When Ti<sub>2</sub>IrZn (#63) is calculated with r²SCAN, the cell volume is 239.0 Å³ and the number of formula units Z is 4.
When Sc<sub>6</sub>PS<sub>4</sub> (#63) is calculated with r²SCAN, the cell volume is 801.2 Å³ and the number of formula units Z is 4.
We ran r²SCAN on Li3Nb2VO6 (Cmcm) and found that its cell volume (Z = 4) is 434.9 Å³ and its volume per atom is 9.060 Å³.
When NbNi3 (Pmmn) is calculated with OFR2, the cell volume (Z = 2) is 95.60 Å³ and the volume per atom is 11.95 Å³.
When Pb<sub>2</sub>Zn<sub>2</sub>SSe<sub>3</sub> (#6) is calculated with SevenNet-l3i5 (machine-learned potential), the cell volume is 218.8 Å³ and the number of formula units Z is 1.
We ran r²SCAN on LiYSi<sub>2</sub>O<sub>6</sub> (#15) and found that its cell volume (40 atoms) is 460.0 Å³.
When CaInN (P4/nmm) is calculated with LDA, the cell volume (6 atoms) is 103.0 Å³.
We ran r2SCAN+D3 on Ta<sub>3</sub>SI<sub>7</sub> (#156) and found that its cell volume (11 atoms) is 336.7 Å³.
When NaPb2IO6 (P21/c) is calculated with r2SCAN+rVV10, the cell volume is 276.0 Å³ and the number of atoms in the cell is 20.
We ran HISS on Cd5ZnO6 (C2/m) and found that its cell volume (Z = 2) is 294.8 Å³.
When PbCd<sub>4</sub>SeTe<sub>4</sub> (#139) is calculated with PET-MAD-S 1.6 (machine-learned potential), the cell volume (20 atoms) is 568.9 Å³.
When Ge<sub>2</sub>SnSi<sub>5</sub> (#8) is calculated with GFN1-xTB (tight binding), the cell volume is 396.0 Å³ and the number of formula units Z is 2.
We ran MACE-MPA-0+D3(BJ) (machine-learned potential) on Sr<sub>4</sub>AsBiO (#107) and found that its cell volume (Z = 2) is 406.8 Å³.
When K<sub>2</sub>Pd<sub>3</sub>Se<sub>4</sub> (#69) is calculated with r²SCAN, the cell volume is 933.8 Å³, the number of formula units Z is 4 and the volume per atom is 25.94 Å³.
We ran r²SCAN on Zn<sub>3</sub>SeTe<sub>2</sub> (#44) and found that its cell volume (12 atoms) is 318.0 Å³.
When lithium carbonate (#20) is calculated with r²SCAN, the cell volume (Z = 4) is 235.2 Å³.
When Nb<sub>4</sub>TaC<sub>2</sub>N<sub>3</sub> (#187) is calculated with mBEEF, the cell volume (10 atoms) is 109.2 Å³ and the volume per atom is 10.92 Å³.
We ran HSE06 on Cu<sub>4</sub>O<sub>3</sub> (#141) and found that its cell volume is 336.5 Å³, its number of formula units Z is 4 and its volume per atom is 12.02 Å³.
We ran r2SCAN+rVV10 on SnTe3 (Cmcm) and found that its cell volume (Z = 4) is 509.1 Å³.
We ran r²SCAN on InGaTeSe4 (Cc) and found that its cell volume (Z = 4) is 849.5 Å³.
When RbKNa<sub>2</sub>Se<sub>2</sub> (#99) is calculated with PBEsol, the cell volume is 176.2 Å³ and the number of atoms in the cell is 6.
When Bi<sub>2</sub>AsSe<sub>2</sub> (#12) is calculated with TM, the cell volume is 541.4 Å³ and the number of formula units Z is 4.
When RuSn<sub>2</sub> (#140) is calculated with MACE-MPA-0 (machine-learned potential), the cell volume (12 atoms) is 237.8 Å³.
We ran PBEsol on LiYAuIn (F-43m) and found that its cell volume is 309.0 Å³ and its number of formula units Z is 4.
We ran PBEsol on NaLi<sub>3</sub>H<sub>4</sub> (#221) and found that its cell volume is 76.89 Å³ and its number of atoms in the cell is 8.
When La<sub>2</sub>CoMn<sub>6</sub>Rh<sub>7</sub>O<sub>24</sub> (#148) is calculated with HSE06, the cell volume (hexagonal axes) is 1241 Å³ and the number of formula units Z is 3.
We ran BLYP on cesium peroxide (#71) and found that its cell volume (8 atoms) is 232.6 Å³.
When Ag3Cl5 (C2/m) is calculated with PBEsol, the cell volume (16 atoms) is 376.5 Å³.
We ran EAM (force field) on Pd3Co3Pt2Ni2 (P4mm) and found that its cell volume is 129.5 Å³, its number of atoms in the cell is 10 and its volume per atom is 12.95 Å³.
When MgHfBi (Fmmm) is calculated with PBEsol, the cell volume (24 atoms) is 566.7 Å³.
We ran r2SCAN+rVV10 on Ag2GeP2 (I-42d) and found that its cell volume is 379.4 Å³ and its number of atoms in the cell is 20.
We ran r²SCAN on Mn<sub>2</sub>IrS<sub>4</sub> (#91) and found that its cell volume (Z = 4) is 514.9 Å³.